Computed values

formula  symmetry  case  method  remark  lowest plasmon energy for the electric field along the most conductive direction or averaged over directions [eV]
Na2LiAu  Cmme, #67  -  r2SCAN, for the best-conducting or the mean polarisation  -  7.26
Ca2Cu2Ga  Immm, #71  -  r2SCAN, for the best-conducting or the mean polarisation  -  3.23
Na9Ga25N25  P3m1, #156  wavelength: 1064, thickness: 10  PBEsol, for the best-conducting or the mean polarisation  -  1.54
Sr3Tl2Ge  Cmcm  -  r2SCAN+rVV10, for the best-conducting or the mean polarisation  -  10.63
K3TiPt2  P-3m1, #164  wavelength: 633, thickness: 10  PBEsol, for the best-conducting or the mean polarisation  above a zero of ε1 at 0.87 eV that is too damped to count  6.79
AgCu2S2  P-421m, #113  wavelength: 633, thickness: 200  PBEsol, for the best-conducting or the mean polarisation  above a zero of ε1 at 0.40 eV that is too damped to count  17.21
Ir2GaGe  Fm-3m  wavelength: 800, thickness: 10  PBEsol, for the best-conducting or the mean polarisation  -  20.09
Pt3Ga2Al3Si  Imm2, #44  wavelength: 532, thickness: 10  PBEsol, for the best-conducting or the mean polarisation  -  16.58
Li5Ir2PdPt2  P-6m2  wavelength: 633, thickness: 10  r2SCAN+rVV10, for the best-conducting or the mean polarisation  -  11.58
Zr2BC2  I4/mmm, #139  -  r2SCAN, for the best-conducting or the mean polarisation  -  16.12
Li4ZnSi2  R-3m, #166  wavelength: 633, thickness: 10  r2SCAN+rVV10, for the best-conducting or the mean polarisation  -  0.86
Zr4RuPt  I422  wavelength: 633, thickness: 10  r2SCAN, for the best-conducting or the mean polarisation  -  15.90
K5CdAs2  P-3m1, #164  -  r2SCAN+rVV10, for the best-conducting or the mean polarisation  above a zero of ε1 at 0.56 eV that is too damped to count  7.12
Hg5O  R-3m, #166  -  r2SCAN+rVV10, for the best-conducting or the mean polarisation  above a zero of ε1 at 0.54 eV that is too damped to count  7.95
Mg2PdIn  P4/mmm  -  r2SCAN+rVV10, for the best-conducting or the mean polarisation  -  12.69
TlHf2N3  R-3m, #166  -  r2SCAN+rVV10, for the best-conducting or the mean polarisation  -  14.90